Calculated properties

Crystal  Space group  Theory  Sommerfeld coefficient [mJ/(mol K²)]
BaSrNb2O6  Fm-3m  PBEsol with the coupling to phonons  6.73
BaAg  Pm-3m  PBEsol with the coupling to phonons  7.13
Au2HgTl2Bi  R3m  PBEsol with the coupling to phonons  9.34
Hf4PtAg  P4/mmm  PBEsol with the coupling to phonons  10.72
titanium(III) phosphide  Fm-3m  PBEsol with the coupling to phonons  4.84
LiLaBe4C4  P4/mmm  PBEsol with the coupling to phonons  11.35
PtHg4  Im-3m  PBEsol with the coupling to phonons  3.26
Mg2Ir3Ge  P63/mmc  PBEsol with the coupling to phonons  25.93
MgHg  Pm-3m  PBEsol with the coupling to phonons  2.38
RaSrSb  I4/mmm  PBEsol with the coupling to phonons  3.83
Li2Mg3As3  I-4m2  PBEsol with the coupling to phonons  14.93
CaPtP  P63/mmc  PBEsol with the coupling to phonons  5.70
Ti2NbH2  I4/mmm  PBEsol with the coupling to phonons  21.90
AgAu4  I4/m  PBEsol with the coupling to phonons  3.77
Ti2Ag  I4/mmm  PBEsol with the coupling to phonons  6.47
Ba2Pd  P-3m1  PBEsol with the coupling to phonons  3.20
Ba2Ga3Al  Cm  PBEsol with the coupling to phonons  2.91
PdAg3  Pm-3m  PBEsol with the coupling to phonons  3.23
KZn2As2  I4/mmm  PBEsol with the coupling to phonons  4.80
PdPt2  P63/mmc  PBEsol with the coupling to phonons  20.21
copper ditelluride  Pnnm  PBEsol with the coupling to phonons  5.94
CaNiAsH2  P-6m2  PBEsol with the coupling to phonons  4.02
CaIr2SiP  I4mm  PBEsol with the coupling to phonons  4.21
Tl5Se3  R-3m  PBEsol with the coupling to phonons  8.99
La4AlCl3  Pm-3m  PBEsol with the coupling to phonons  22.65
Li2PdP  F-43m  PBEsol with the coupling to phonons  5.75
Ca2Cu2P2H  P-6m2  PBEsol with the coupling to phonons  5.61
HfTaNb4  P4/mmm  PBEsol with the coupling to phonons  63.42
AcC2  I4/mmm  PBEsol with the coupling to phonons  3.31
LiIn  Pm-3m  PBEsol with the coupling to phonons  2.27
MoTc2PH2  P-6m2  PBEsol with the coupling to phonons  8.19
PdAu3  I4/mmm  PBEsol with the coupling to phonons  3.48